Calculations on Li4IBr3 in Pm-3m with r2SCAN (remark: doubtful: it includes the strain energy of another functional's geometry) yield an energy relative to the composition-weighted average of LiBr and LiI in their Fm$\bar{3}$m forms of 22.54 meV/atom.